First-principles data

Formula	Space group	Functional	Result
Ag2HgGeSe3Te	Cm	hybrid DFT (HSE06)	volume of the unit cell (Z = 2) 449.2 Å³
GeScGaSe₄	I-4m2	DFT-PBE	volume of the unit cell (Z = 2) 324.6 Å³; volume per atom 23.18 Å³
BaSr₂Ca₆ intermetallic	P4₂/mnm	DFT (r2SCAN)	volume of the unit cell (Z = 2) 870.7 Å³
GeSi3	R3m	DFT (LDA)	volume of the unit cell (hexagonal axes) 244.0 Å³; number of atoms in the cell 12
AlAsO₃	R-3	DFT-PBE	volume of the unit cell (hexagonal axes, 30 atoms) 452.4 Å³; volume per atom 15.08 Å³
Pd₃Ag₂Cu₂ intermetallic	C2/m	EAM (force field)	volume of the unit cell (14 atoms) 205.3 Å³
La2Pt6P3	I41/amd	DFT (r2SCAN)	volume of the unit cell 801.7 Å³; number of formula units Z 4
BN	P-3c1	r2SCAN+D4	volume of the unit cell (Z = 28) 507.4 Å³
Al₅P₂As₂Sb	Imm2	DFT-PBEsol	volume of the unit cell 460.9 Å³; number of formula units Z 2
Ta2SnO6	C2/m	hybrid DFT (HSE06)	volume of the unit cell (Z = 2) 262.6 Å³; volume per atom 14.59 Å³
UCo6Ge6	P6/mmm	rVV10	volume of the unit cell (Z = 1) 182.5 Å³
Sb₄S₃Te₃	P2/m	DFT (LDA)	volume of the unit cell 268.5 Å³; number of atoms in the cell 10; volume per atom 26.85 Å³
silver zinc vanadium sulfide (AgZnVS₄)	I-4	PBEsol+U	volume of the unit cell (14 atoms) 307.3 Å³
Pb2SbTaO6	P4/mmm	DFT-PBE	volume of the unit cell 147.2 Å³; number of formula units Z 1; volume per atom 14.72 Å³
cristobalite-type GaPO₄	C222₁	DFT-PBEsol	volume of the unit cell (Z = 4) 342.4 Å³
BaIrRhGa₅ intermetallic	C2/m	MACE-MPA-0 (machine-learned potential)	volume of the unit cell 657.6 Å³; number of formula units Z 4
Co2FeO4	Imma	hybrid DFT (HSE06)	volume of the unit cell (Z = 4) 280.3 Å³
half-Heusler LiZnAs	F-43m	rSCAN	volume of the unit cell (Z = 4) 206.2 Å³
gallium aluminum antimonide (GaAlSb₂)	P-4m2	CHGNet 0.3.0 (machine-learned potential)	volume of the unit cell 119.3 Å³; number of atoms in the cell 4
In₂PSb	P3m1	BEEF-vdW	volume of the unit cell (12 atoms) 382.4 Å³; volume per atom 31.86 Å³
WMn2B	I4/mcm	DFT (r2SCAN)	volume of the unit cell 409.0 Å³; number of formula units Z 8
Li₂Ga₃SbO₈	R-3m	DFT (r2SCAN)	volume of the unit cell (hexagonal axes) 442.3 Å³; number of atoms in the cell 42
Ag₈In₈SbTe₇S₇I	P1	HSEsol	volume of the unit cell (Z = 1) 919.4 Å³
erbium cadmium sulfide (Er₂CdS₄)	Fd-3m	r2SCAN+D3	volume of the unit cell (Z = 8) 1369 Å³
In₃BN₂P₂	P3m1	vdW-DF-cx	volume of the unit cell 138.5 Å³; number of atoms in the cell 8; volume per atom 17.31 Å³
Sc3Se2S	Immm	DFT (r2SCAN)	volume of the unit cell 234.1 Å³; number of formula units Z 2
cobalt nickel germanide (Co₂NiGe₂)	R3m	hybrid DFT (HSE06)	volume of the unit cell (hexagonal axes, 15 atoms) 174.9 Å³; volume per atom 11.66 Å³
hafnium vanadium oxide (HfV₃O₈)	Pmmm	DFT-PBEsol	volume of the unit cell (12 atoms) 124.9 Å³; volume per atom 10.41 Å³
In2GaAlAs4	Pmm2	PET-MAD-S 1.6 (machine-learned potential)	volume of the unit cell 204.3 Å³; number of formula units Z 1
NbRuNiAl intermetallic	I-4m2	DFT-PBEsol	volume of the unit cell (Z = 2) 110.5 Å³; volume per atom 13.81 Å³
Sc₅CuZn₄ intermetallic	P4/mmm	DFT-PBEsol	volume of the unit cell 176.9 Å³; number of atoms in the cell 10; volume per atom 17.69 Å³
TaTiRu₂ intermetallic	P4/mmm	MACE-MPA-0 (machine-learned potential)	volume of the unit cell 60.61 Å³; number of atoms in the cell 4; volume per atom 15.15 Å³